First-principles data

Calculations on rhombohedral SiTe (space group R3m) with PBE yield a unit cell volume (hexagonal axes, Z = 3) of 152.0 Å³.

Calculations on orthorhombic Sc4S3O4 (space group Amm2) with MACE-MPA-0+D3(BJ) (machine-learned potential) yield a unit cell volume of 307.0 Å³ and a number of formula units Z of 2.